{"formula": "ZrHf2Sr2O8", "sg": "No. 12", "xc": "TASK", "electron effective mass m* [m_e]": 1.19}
{"formula": "AgKSO4", "sg": "No. 173", "xc": "DFT-r2SCAN", "electron effective mass m* [m_e]": 0.61}
{"formula": "Be2(BO3)(OH)", "sg": "Pbca", "xc": "DFT-r2SCAN", "electron effective mass m* [m_e]": 0.56}
{"formula": "Ca4GeS5", "sg": "No. 79", "xc": "MS1", "remark": "doubtful: the cell isn't fully relaxed", "electron effective mass m* [m_e]": 0.47}
{"formula": "RbBiGeS4", "sg": "P21/c", "xc": "r2SCAN+rVV10", "electron effective mass m* [m_e]": 0.61}
{"formula": "SnNa2Br6", "sg": "No. 162", "xc": "r2SCAN+rVV10", "electron effective mass m* [m_e]": 0.70}
{"formula": "BiSc2NpO8", "sg": "Cmmm", "xc": "DFT-r2SCAN", "electron effective mass m* [m_e]": 0.54}
{"formula": "Mg2PbSe2Te", "sg": "No. 71", "xc": "mTASK", "electron effective mass m* [m_e]": 0.15}
{"formula": "IrPdCs2O6", "sg": "No. 164", "xc": "DFT-r2SCAN", "electron effective mass m* [m_e]": 13.00}
{"formula": "AlIn4Sb5", "sg": "No. 160", "xc": "DFT-r2SCAN", "electron effective mass m* [m_e]": 0.02}
{"formula": "ZnMg3Si2O8", "sg": "No. 164", "xc": "SCAN+rVV10", "electron effective mass m* [m_e]": 0.40}
{"formula": "Na2Mn(SO4)2·2H2O", "sg": "No. 14", "xc": "r2SCAN+U", "electron effective mass m* [m_e]": 0.54}
{"formula": "Na2RbCs3P2", "sg": "No. 156", "xc": "DFT-r2SCAN", "electron effective mass m* [m_e]": 0.20}
{"formula": "AlGaB2N4", "sg": "No. 8", "xc": "DFT-r2SCAN", "electron effective mass m* [m_e]": 0.71}
{"formula": "MnPO4", "sg": "No. 62", "xc": "r2SCAN+U", "electron effective mass m* [m_e]": 1.70}
{"formula": "C14H8S2", "sg": "P21/c", "xc": "r2SCAN+D4", "electron effective mass m* [m_e]": 1.97}